Simulation summary

r²SCAN gives FePd5Zn4 [P4/mmm] a ρ × λ (worst axis) of 14.0 ×10⁻¹⁶ Ω m² and a transport spin polarization P_t of 53 %.
r2SCAN+U gives SrMgCoF6 [P-31c] a magnetic moment of 0.33 μB per atom.
PBEsol + spin-orbit coupling predicts that Y2IrAl4Ge2 [I4/mmm] has a phonon energy ħω below which 50% of the resistivity ρ(77 K) arises of 16 meV.
r²SCAN gives indium borate [R32] a calculated min. direct gap of 3.93 eV.
r2SCAN+rVV10 gives C4H7CdN3O6S [P-1] a shortest O–H bond length of 0.97 Å, a shortest N–H bond length of 1.04 Å, a shortest C–H bond length of 1.08 Å, a shortest C–O bond length of 1.25 Å, a shortest C–N bond length of 1.31 Å and a shortest C–S bond length of 1.70 Å.
r2SCAN+rVV10 predicts that a nanosheet of Hf3Te2 [I4/mmm] (2-layer stack) has a cleaving energy of 0.47 J m-2.
r²SCAN predicts that CaTl3 [Pm-3m] (remark: metallic, and in good metals electrons carry most of the heat) has a Pugh ratio (K/G) of 2.42, a v_l of 2.44 km s⁻¹, a shear wave velocity of 1.26 km s⁻¹, an average acoustic velocity of 1.41 km s⁻¹, a characteristic Debye temperature Θ of 138 K and a minimum phonon thermal conductivity of 0.30 W/(m K).
r²SCAN gives CsEu(CO3)2 [C2/c] an average atomic basin volume of cesium from Bader analysis of 33.3 Å³, an average atomic basin volume of europium from Bader analysis of 15.4 Å³, an average atomic basin volume of carbon from Bader analysis of 3.1 Å³ and an average atomic basin volume of oxygen from Bader analysis of 15.8 Å³.